formula & symmetry & system & functional & result \\
\hline
NdSe(100) (Fm-3m) with a TiGa$_{3}$(001) (I4/mmm) overlayer & - & - & r²SCAN+rVV10 & work of separation 1.66 J/m²; shortest distance across 2.97 Å; contact potential 1.99 eV \\
Ac2MgSiN4 & P3121 & - & r2SCAN meta-GGA & bulk modulus 133 GPa \\
W(110) on HfO2(001) (baddeleyite structure) & - & - & r²SCAN+rVV10 & spacing 1.47 Å \\
TaTiYO$_{6}$ & P4$_{2}$nm & - & PET-OMat-S (machine-learned potential) & volume 12 Å³ per atom \\
Ru$_{3}$Ti$_{2}$As$_{2}$ & R3m & (01-12) facet, top layer Ru, then 2 Ti and, on the other side, top layer As, then As and 2 Ru & r2SCAN meta-GGA & mean surface energy 2.04 J/m²; mean tensile surface stress averaged over directions 0.7 N/m \\
CuCo$_{2}$P$_{2}$O$_{8}$ & P-1 & - & r²SCAN+U & Curie Weiss temperature -29 K \\
Na$_{3}$P(0001) (P6$_{3}$/mmc) with a Li$_{3}$P(10-10) (P6$_{3}$/mmc) overlayer, fit 2 & - & - & r²SCAN+rVV10 & work of separation 0.720 J/m²; shortest distance across 2.46 Å; interface dipole 0.120 eV \\
Ni$_{8}$Zr$_{3}$Mg & R3m & - & r2SCAN meta-GGA & unscreened plasma energy of free electrons 2.26 eV; least unscreened plasma energy over polarisations 1.97 eV; lowest plasmon 15.15 eV; plasmonic quality −ε1/ε2 at 633 nm 0.31; sunlight absorbed by an opaque piece 35 %; daylight through a 10 nm film 20 % \\